compound; space group; method; single-crystal elastic constant C11 [GPa]; single-crystal elastic constant C12 [GPa]; single-crystal elastic constant C13 [GPa]; single-crystal elastic constant C22 [GPa]; single-crystal elastic constant C23 [GPa]; single-crystal elastic constant C33 [GPa]
CuMn₂Fe₃(PO₄)₆; P1; r²SCAN+U; 175; 97.5; 67.9; 217; 82.0; 162